Within LDA, InBN2 in P-3m1, no. 164 is found to have a ΔHf of 0.3 eV atom⁻¹.
Within r2SCAN, hcp Al in P63/mmc is found to have a ΔHf of 0.0 eV atom⁻¹.
Within r2SCAN, Gd2RuO6 in C2/c is found to have a ΔHf of -2.5 eV atom⁻¹.
ordered NbTiRuAl0.75Ga0.25 in P-43m, no. 215 was studied in r2SCAN, where its ΔHf equals -0.4 eV atom⁻¹.
TaOF3 (tantalum oxytrifluoride) in Cmcm, no. 63 was studied in r²SCAN+rVV10, where its ΔHf equals -3.4 eV atom⁻¹.
Within r²SCAN+rVV10, Pb3MgO in Pm-3m, no. 221 is found to have a ΔHf of -0.3 eV atom⁻¹.
Within r2SCAN, NbMn2Pd8 in C2/m, no. 12 is found to have a ΔHf of -0.4 eV atom⁻¹.
Ta2CrRu in Fm-3m, no. 225 was studied in WC (remark: doubtful: it includes the strain energy of another functional's geometry), where its ΔHf equals -0.3 eV atom⁻¹.
Within r2SCAN, Ca2Pm3Tl4 in P-3m1 is found to have a ΔHf of -0.5 eV atom⁻¹.
Within r2SCAN, TiMoPt2 in Pmma, no. 51 is found to have a ΔHf of -0.7 eV atom⁻¹.
V6CoRu in Pm-3 was studied in r2SCAN, where its ΔHf equals -0.2 eV atom⁻¹.
Within r²SCAN+U, cubic Cu3B7O13Cl is found to have a ΔHf of -2.2 eV atom⁻¹.